Simulation summary

Calculations on LiIO$_{3}$ (lithium iodate) (P6$_{3}$) with r²SCAN (remark: signs depend on the cell's orientation) yield a SHG coefficient d$_{33}$ of -6.89 pm/V and a SHG coefficient d$_{31}$ of -6.51 pm/V.
Calculations on hole transport in Y$_{3}$Au$_{3}$Sb$_{4}$ (I$\bar{4}$3d) with r2SCAN with spin–orbit coupling (remark: The undoped crystal's own electrons and holes change the coefficient by 10 μV/K or more up to 10¹⁸ per cm³ at 600 K and up to 10¹⁹ at 900 K, and the second set's often at heavier doping and lower temperature too. Those values, of which some even have their sign reversed, hang on the gap, and on giving electrons and holes the same relaxation time. r2SCAN usually makes a gap too narrow. HSE06 gives these bands a gap of 0.86 eV) yield a largest ratio of power factor to scattering time at room temperature of 14 ×10¹⁰ W/(m K² s), a largest ratio of power factor to scattering time at 600 K of 29 ×10¹⁰ W/(m K² s) and a largest ratio of power factor to scattering time at 900 K of 35 ×10¹⁰ W/(m K² s).
With r2SCAN+rVV10, we obtain for RbKY2Ti2Sn2O12 (P21) a shear elastic modulus of 52 GPa and a Young's modulus of elasticity of 135 GPa.
With r2SCAN+rVV10, we obtain for a Hf$_{3}$Te$_{2}$(001) [I4/mmm]/Rh$_{2}$O$_{3}$(100) [Pbcn] stack a smallest cross-interface atomic separation of 2.62 Å and an interface dipole Δ of -0.82 eV.
Calculations on Eu$_{2}$SeS$_{3}$ (Imm2) with SOGGA yield a net spin moment of 2.00 μB/atom.
Calculations on CaZn$_{2}$P$_{2}$ (P$\bar{3}$m1) with r²SCAN yield a CBM effective mass of 0.34 m_0.
With r2SCAN+rVV10, we obtain for Cs2ThCl8 (C2/m) a Cs-site V$_{zz}$ of -4.99 ×10²¹ V/m², an electric field gradient asymmetry η at the cesium nucleus of 0.59, a Cs quadrupolar coupling constant C$_{Q}$ (absolute value) of 0.414 MHz, a max. NQR freq. (Cs) of 0.086 MHz, a Th-site V$_{zz}$ of 17.2 ×10²¹ V/m² and an electric field gradient asymmetry η at the thorium nucleus of 0.63.
Calculations on Li$_{3}$Ti$_{2}$V$_{2}$O$_{8}$ (C2/m) with r2SCAN+U shifted to the HSE06 gap yield a long-wavelength refractive index of 2.52, an optical permittivity ε$_{opt}$ of 6.37, a RI at 589 nm of 2.53, an optical anisotropy Δn in the long-wavelength limit of 0.434, a birefringence at a wavelength of 589 nm of 0.208 and an energy at which direct absorption first reaches 1 per micrometre of 1.26 eV.
With r2SCAN with HSE06 band edges, we obtain for interstitial Mo in Y2MoO3(SeO3)3 (P-1) (in the growth that favours it most) a formation energy in the +6 charge state with the Fermi level at the valence band maximum of -3.15 eV and a formation energy in the +1 charge state with the Fermi level at the valence band maximum of 3.36 eV.
With r²SCAN, we obtain for Ta$_{3}$Ru$_{4}$Cu (Pmmm) (+4.5% uniaxial strain along [001]) a V/N of 15.3 Å3/atom.
With r2SCAN+U, we obtain for CuNi2Ti3(PO4)6 (P1) an elastic stiffness C11 of 205 GPa, an elastic stiffness C12 of 115 GPa, an elastic stiffness C13 of 89.9 GPa, an elastic stiffness C22 of 201 GPa, an elastic stiffness C23 of 114 GPa and an elastic stiffness C33 of 223 GPa.
Calculations on B4 magnesium selenide with r2SCAN+rVV10 (remark: without LO-TO splitting) yield a highest phonon wavenumber at q = 0 (without LO–TO splitting) of 299 cm⁻¹.
With HSE06, we obtain for BeCN$_{2}$ (I$\bar{4}$2d) a theoretical smallest direct band-gap energy E$_{g}$,dir of 5.85 eV and a theoretical band gap in the presence of spin-orbit coupling of 5.80 eV.
With r²SCAN, we obtain for δ-AuSn (P6$_{3}$/mmc) a 5d-projected electron count per Au site in the occupied bands of 9.6, a normalized first moment of the occupied Au 5d projected density of states about E$_{F}$ of -5.22 eV, a 5s-projected electron count per Sn site in the occupied bands of 1.7, a normalized first moment of the occupied Sn 5s projected density of states about E$_{F}$ of -7.13 eV, a 5p-projected electron count per Sn site in the occupied bands of 2.6 and a normalized first moment of the occupied Sn 5p projected density of states about E$_{F}$ of -3.49 eV.
Calculations on La$_{5}$Sn$_{2}$Sb$_{2}$ (Cmce) with r2SCAN+rVV10 yield a Sn-site V$_{zz}$ of 13.7 ×10²¹ V/m², an electric field gradient asymmetry η at the tin nucleus of 0.15, a Sb-site V$_{zz}$ of 4.71 ×10²¹ V/m², an electric field gradient asymmetry η at the antimony nucleus of 0.97, a Sb quadrupolar coupling constant C$_{Q}$ (absolute value) of 61.9 MHz and a max. NQR freq. (Sb) of 16.4 MHz.
With PBEsol, we obtain for BaFBr (P4/nmm) (on the lattice of BaFCl) a CBM effective mass of 0.48 m_0.
Calculations on the (100) face of Zr$_{4}$Co$_{2}$In$_{5}$ (P2/m) (no spin) with PBEsol yield a surface energy γ of 1.23 J m⁻².
With PBEsol, we obtain for MgTi$_{3}$Ru$_{4}$ (R$\bar{3}$m) a V/N of 14.2 Å3/atom.
Calculations on BaWF$_{6}$ (C2/m) with r2SCAN+U yield a conduction-band density-of-states effective mass of 18 m_0, a conduction-band effective DOS at room temperature of 1.9e+21 cm^-3, a ΔE to next CB (same spin) of 2.36 eV, an E$_{CBM}$(opposite spin) − E$_{CBM}$ of 0.99 eV, a valence-band hole effective mass of 31 m_0 and a m*$_{DOS}$,h of 20 m_0.
Calculations on LaWO$_{4}$F (C2/m) with r²SCAN yield a W–O nearest-neighbor distance of 1.76 Å and a La–F nearest-neighbor distance of 2.34 Å.
Calculations on RuRh$_{3}$Zn$_{2}$ (P4/mmm) with r²SCAN yield a Ru-site V$_{zz}$ of -3.91 ×10²¹ V/m², an electric field gradient asymmetry η at the ruthenium nucleus of 0.00, a Ru quadrupolar coupling constant C$_{Q}$ (absolute value) of 43.5 MHz, a max. NQR freq. (Ru) of 13.0 MHz, a Zn-site V$_{zz}$ of -1.02 ×10²¹ V/m² and an electric field gradient asymmetry η at the zinc nucleus of 0.00.
With r²SCAN, we obtain for Ti$_{2}$RhN (R$\bar{3}$m) a shear elastic modulus of 83.9 GPa, a Young's modulus of elasticity of 224 GPa, a Poisson's ratio ν of 0.33, a density ρ of 7.18 g/cc, a bulk modulus (K) of 226 GPa and an A$_{U}$ of 3.3.
Calculations on Zn$_{2}$GeAs$_{3}$ (Cm) with MACE-MPA-0 (machine-learned potential) yield a Voigt–Reuss–Hill shear modulus of 19.21 GPa, a VRH-averaged elastic modulus E of 51.56 GPa, a Poisson's ratio from the Hill-averaged bulk and shear moduli of 0.342, a polycrystalline longitudinal elastic wave velocity v$_{l}$ of 3.993 km s⁻¹, a transverse elastic wave velocity in the polycrystal of 1.955 km s⁻¹ and a θ$_{D}$ from elastic constants of 228.0 K.
With HSE06, we obtain for BaCuUS4 (P21/m) a theoretical electronic band gap of 0.68 eV.